Calculated properties

Q: What does r2SCAN meta-GGA give for BaHSI in P6₃mc?
A: The cell volume V (Z = 2) is 273.1 Å³.

Q: What does PET-OMat-S (machine-learned potential) give for Fe₂Ir₃Zn in P4/mmm?
A: The conventional cell volume is 78.59 Å³ and the number of atoms in the cell is 6.

Q: What does r2SCAN meta-GGA give for ScAlGe in P21/m?
A: The volume of the conventional unit cell (Z = 2) is 107.3 Å³.

Task: estimate the r2SCAN meta-GGA result for NbMoNi₃Si in R3m.
Answer: unit cell volume (hexagonal axes) 224.1 Å³ and number of atoms in the cell 18

Q: What does r2SCAN meta-GGA give for Y₄SiN₃ in P6₃/mmc?
A: The unit cell volume is 268.5 Å³, the number of atoms in the cell is 16 and the volume per atom is 16.78 Å³.

Q: What does MACE-MPA-0 (machine-learned potential) give for Hf₂SC MAX phase?
A: The unit cell volume is 119.0 Å³ and the number of atoms in the cell is 8.

Task: estimate the r2SCAN+rVV10 result for CuPd₂Cl₆ in P2₁/c.
Answer: volume of the unit cell 391.5 Å³ and number of formula units Z 2

Q: What does DFT (PBE) give for FeNiH₄ in Cmmm?
A: The unit-cell volume (Z = 2) is 79.09 Å³ and the volume per atom is 6.591 Å³.

Task: estimate the r2SCAN meta-GGA result for NbO(PO₄) in Cc.
Answer: unit cell volume (Z = 4) 360.6 Å³

Q: What does DFT (PBE) give for zinc-blende InP in F-43m?
A: The unit cell volume is 211.6 Å³, the number of atoms in the cell is 8 and the volume per atom is 26.45 Å³.

Task: estimate the DFT (PBEsol) result for Ac₂ZnHg in Fm3̄m.
Answer: volume of the unit cell 478.8 Å³ and number of formula units Z 4

Task: estimate the MACE-MPA-0 (machine-learned potential) result for Sc₂CoRh₃Sn₂ in Fmmm.
Answer: unit-cell volume (32 atoms) 523.5 Å³

Task: estimate the CHGNet 0.3.0 (machine-learned potential) result for KAsF₆ in R3̄ (remark: doubtful).
Answer: volume of the unit cell (hexagonal axes, Z = 3) 375.8 Å³

Q: What does DFT (PBEsol) give for SrZrAg₂Zn₂ in P3̄m1?
A: The unit cell volume (Z = 1) is 128.0 Å³.

Q: What does rigid-ion Morse (force field) give for SnGe₂SiO₈ in C2/m?
A: The conventional cell volume is 233.5 Å³ and the number of formula units Z is 2.

Task: estimate the PET-MAD-S 1.6 (machine-learned potential) result for AlTe in Fm3̄m.
Answer: volume of the conventional unit cell (Z = 4) 196.3 Å³